{"formula": "Y2MoO6", "sg": "P42/mnm", "case": "(100) surface, ending in O over 2 O, from the bulk band edges", "xc": "r2SCAN", "surface ionisation energy [eV]": 7.5}